Computed values

Crystal, Space group, Case, Theory, Result
Au3VS3Te, R3m, -, PBEsol, lowest optical phonon at the zone centre (negative if imaginary) 34.76 cm⁻¹
PtICl3, C2/m, -, r2SCAN+rVV10, nearest neighbours (Pt–Cl) 2.33 Å; nearest neighbours (Pt–I) 2.62 Å
Be2Sn2AsP3, C2, -, DD-RSH-CAM with spin-orbit coupling, theoretical band gap 1.48 eV
KCO2N3, P21/c, -, r2SCAN, shear modulus 8.3 GPa; Young's modulus 21.4 GPa; Poisson ratio 0.29; density 2.01 g/cm³; hydrostatic bulk modulus 15.3 GPa; universal anisotropy index 1.3
GdSF, P4/nmm, T/K = 300, r2SCAN, frequency below which heat is carried (50%) 65 cm-1; frequency below which heat is carried (90%) 202 cm-1
GaSi₃C₃N, Pm, T/K = 300, r2SCAN, lattice thermal conductivity 160 W/(m K); isotopically pure lattice thermal conductivity 170 W/(m K); lattice thermal conductivity in 100 nm grains 39 W/(m K); lattice thermal diffusivity 69 mm²/s; isochoric heat capacity 2.27 MJ/(m³ K); heat capacity weighted anharmonic linewidth percent of frequency 0.22
Nb₂SnB, P6₃/mmc, -, r2SCAN, nearest neighbours (Nb–B) 2.26 Å; nearest neighbours (Nb–Sn) 2.97 Å
Mg4IrAu2, R-3m, -, r2SCAN, elastic constant (C11) 145 GPa; elastic constant (C12) 69.3 GPa; elastic constant (C13) 54.8 GPa; elastic constant (C33) 137 GPa; elastic constant (C44) 37.8 GPa; elastic constant (C14) -5.7 GPa